DFT results

According to r2SCAN+rVV10, tetragonal ZnHg2MgTe4 (I-42m, #121) has a cell volume V (16 atoms) of 521.6 Å³ and a volume per atom of 32.60 Å³.
According to PBE+U, trigonal SrBVO5 (P3_121, #152) has a conventional cell volume (Z = 3) of 320.2 Å³ and a volume per atom of 13.34 Å³.
According to r²SCAN, ZrTiAg2Si4 (P4mm) has a unit cell volume of 129.0 Å³, a number of atoms in the cell of 8 and a volume per atom of 16.12 Å³.
At the r2SCAN+rVV10 level, monoclinic BiAg5SeS3 (P2_1, #4) shows a conventional cell volume (80 atoms) of 1632 Å³.
According to rev-vdW-DF2, monoclinic Sn4SbAs3S2Te8 (Cm, #8) has a volume of the unit cell (Z = 2) of 1040 Å³.
At the LDA level, zinc-blende indium(III) antimonide (F-43m, #216) shows a unit-cell volume of 269.8 Å³, a number of formula units Z of 4 and a volume per atom of 33.73 Å³.
At the r²SCAN level, monoclinic SnSc2GeO7 (Cm, #8) shows a conventional cell volume (Z = 2) of 293.5 Å³.
At the GGA-PBEsol level, Sn3NO4F3 (R3) shows a unit-cell volume (hexagonal axes) of 549.6 Å³ and a number of formula units Z of 3.
At the PBEsol, at 300 K with vibrations, on the crystal relaxed again in that level, Th3P4-type La3S4 shows a unit cell volume of 647.4 Å³ and a number of atoms in the cell of 28.
At the PET-OMAD-S (machine-learned potential) level, orthorhombic IrSr2Ge (Amm2, #38) shows a unit-cell volume (Z = 2) of 216.7 Å³.
According to HSE, CoPdMn2 (R-3m) (remark: doubtful) has a unit cell volume (hexagonal axes) of 179.7 Å³, a number of atoms in the cell of 12 and a volume per atom of 14.97 Å³.
According to GGA-PBEsol, orthorhombic Bi2CoZr2Hf4 (Amm2, #38) has a cell volume (Z = 2) of 377.3 Å³.
According to PBE+D3(BJ), monoclinic Bi4S3Te3 (C2/m, #12) has a conventional cell volume of 594.3 Å³ and a number of formula units Z of 2.
At the MS-PBEl level, tetragonal Cu4SrP3 (P4/mmm, #123) shows a unit cell volume of 122.6 Å³ and a number of atoms in the cell of 8.
At the GGA-PBEsol level, monoclinic Mo2VNb5 (C2, #5) shows a conventional cell volume of 261.9 Å³, a number of atoms in the cell of 16 and a volume per atom of 16.37 Å³.
According to r²SCAN, rhombohedral AuRhBa2 (R3m, #160) (remark: doubtful) has a volume of the unit cell (hexagonal axes, 12 atoms) of 467.3 Å³ and a volume per atom of 38.94 Å³.
According to r2SCAN+U, trigonal HfNi3O5 (P3, #143) has a volume of the unit cell of 281.3 Å³, a number of atoms in the cell of 27 and a volume per atom of 10.42 Å³.
According to HSE, monoclinic ZrMgY2O6 (P2_1/c, #14) has a cell volume of 243.4 Å³, a number of atoms in the cell of 20 and a volume per atom of 12.17 Å³.
At the PBEsol+D3(BJ) level, monoclinic lithium metathiogermanate (Li2GeS3) (Cc, #9) shows a cell volume of 465.1 Å³, a number of atoms in the cell of 24 and a volume per atom of 19.38 Å³.
At the WC level, rutile molybdenum(IV) oxide (P4_2/mnm, #136) shows a unit cell volume of 65.28 Å³ and a number of atoms in the cell of 6.
At the GGA-PBEsol level, triclinic Ti3GeN4O2 (P1, #1) shows a unit cell volume (10 atoms) of 158.2 Å³.
According to r2SCAN+rVV10, hexagonal MoW2S4Se2 (P-6m2, #187) has a unit-cell volume (9 atoms) of 175.7 Å³.
According to SOGGA, PdCu2 (C2/m) has a unit cell volume of 148.5 Å³, a number of atoms in the cell of 12 and a volume per atom of 12.37 Å³.
According to r²SCAN, tetragonal Au2AgTi (P4/mmm, #123) has a unit cell volume (Z = 1) of 68.88 Å³ and a volume per atom of 17.22 Å³.
According to r²SCAN, TiRhPdGa (F-43m) has a unit cell volume of 233.0 Å³, a number of atoms in the cell of 16 and a volume per atom of 14.56 Å³.
At the HSE level, orthorhombic AlRhTa (Imma, #74) shows a conventional cell volume (Z = 4) of 180.5 Å³ and a volume per atom of 15.04 Å³.
According to r²SCAN, hexagonal Sn4B2TeSe (P-6m2, #187) has a unit cell volume of 166.2 Å³ and a number of formula units Z of 1.
According to GGA-PBE, wurtzite SiGe (P63mc) has a cell volume of 87.52 Å³ and a number of formula units Z of 2.
According to r²SCAN, trigonal Cu2HfP2 (P-3m1, #164) has a cell volume of 76.00 Å³ and a number of atoms in the cell of 5.
According to HSE, AgSn2Sb (R3m) has a unit cell volume (hexagonal axes, 12 atoms) of 322.8 Å³.
At the r²SCAN level, Ti3Ni4Si4 (Immm) shows a unit cell volume of 281.4 Å³ and a number of atoms in the cell of 22.
At the r²SCAN level, hexagonal CdMg3Ca2 (P6_3/mmc, #194) shows a unit cell volume of 323.0 Å³ and a number of atoms in the cell of 12.